## Na12(CN2)5 (space group C2/m)
r2SCAN+rVV10 results
conventional cell volume: 771.1 Å³
number of formula units Z: 2

## AuSnBi (space group No. 216)
r2SCAN results
volume of the conventional unit cell (12 atoms): 326.3 Å³

## TaCu₂Zn₃ (space group No. 123)
r2SCAN results
unit cell volume: 81.10 Å³
number of atoms in the cell: 6

## TiPdZnAl (space group No. 216)
r2SCAN results
unit-cell volume (16 atoms): 237.3 Å³

## Sc₂MnMoO₆ (space group No. 146)
PET-OMat-S (machine-learned potential) results
unit cell volume (hexagonal axes): 362.3 Å³
number of formula units Z: 3
volume per atom: 12.08 Å³

## YSc₂AlN₄ (space group No. 25)
PBEsol results
unit cell volume: 91.48 Å³
number of formula units Z: 1

## CuGe₃Te₄ (space group No. 65)
PBE results
unit-cell volume: 402.5 Å³
number of atoms in the cell: 16

## LiIr (space group No. 194)
r2SCAN+rVV10 results
volume of the conventional unit cell: 52.56 Å³
number of formula units Z: 2